Simulation summary

According to r2SCAN, NpO2(IO3) in Pna21 has a bulk modulus B of 33 GPa.
At the r2SCAN level, NaPd4Zn8 in I4/mmm shows a bulk modulus B of 97 GPa.
According to r2SCAN, Tm3Ir3Ga8 in Immm has a bulk modulus B of 114 GPa.
According to r2SCAN, Y2Cu2In in P4/mbm has a bulk modulus B of 78 GPa.
According to SevenNet-0 (machine-learned potential), Ni7Pb in P-6m2 has a bulk modulus B of 155 GPa.
According to PBEsol, SrAg2P4 in I4/mmm has a bulk modulus B of 73 GPa.
According to r2SCAN+U, NiO2 (nickel(IV) oxide) in I41/amd has a bulk modulus B of 126 GPa.
At the r2SCAN level, HfTiC2 in P4/mmm shows a bulk modulus B of 247 GPa.
At the r2SCAN level, YSc5Ga3 in P63/mcm shows a bulk modulus B of 72 GPa.
At the r2SCAN level, Y3Pd2Si4 in C2/m shows a bulk modulus B of 108 GPa.
At the r2SCAN+U level, GaVO4 (gallium orthovanadate) in P3121 shows a bulk modulus B of 16 GPa.
According to r2SCAN, CaNi2Al9 in P6/mmm has a bulk modulus B of 89 GPa.
At the vdW-DF2 level, Cr3MnSn2 in P4mm shows a bulk modulus B of 140 GPa.
At the r2SCAN level, CsRbLi2Br4 in Imm2 shows a bulk modulus B of 16 GPa.
According to r2SCAN, BaAg3Si in P4/nmm has a bulk modulus B of 62 GPa.
According to r2SCAN, ScRhAl in Imma has a bulk modulus B of 140 GPa.
According to SevenNet-0 (machine-learned potential), Sr2CuF8 in C2/m has a bulk modulus B of 51 GPa.
At the r2SCAN+U level, BaCa2VF8 in P2/m shows a bulk modulus B of 68 GPa.
According to r2SCAN, Sr3Rh4Cu2 in C2/m has a bulk modulus B of 79 GPa.
At the PBEsol level, HfBeSi in P63/mmc shows a bulk modulus B of 154 GPa.
At the r2SCAN level, Nb3S5 in P1 shows a bulk modulus B of 89 GPa.
According to r2SCAN, Sr2Pd3Si5 in Ibam has a bulk modulus B of 102 GPa.
At the r2SCAN level, LaAg3Al2 in P6/mmm shows a bulk modulus B of 88 GPa.
According to r2SCAN, Ti4TaN4 in I4/m has a bulk modulus B of 270 GPa.